Calculated properties

r2SCAN+D3(BJ) gives monoclinic C₄H₄N₈O₂ (P2₁/c, monoclinic) a volume of the unit cell (36 atoms) of 353.2 Å³.
PBEsol gives ordered Hf₀.₅Zr₀.₅O₂ (Pmma, orthorhombic) a volume of the conventional unit cell (12 atoms) of 248.2 Å³ and a volume per atom of 20.69 Å³.